* ScNi2In (space group Fm-3m): DFT-LDA unit cell volume 228.8 Å³, number of atoms in the cell 16, volume per atom 14.30 Å³
* Co2 O8 Pt3 (space group #166): r2SCAN+U volume of the unit cell (hexagonal axes, Z = 3) 454.7 Å³, volume per atom 11.66 Å³